Ba$_{2}$In$_{5}$P$_{5}$ (space group Pnma)
functional: r2SCAN+rVV10
energy above hull: 0.0 meV/atom
cohesive energy: 3.66 eV/atom
density: 5.27 g/cm³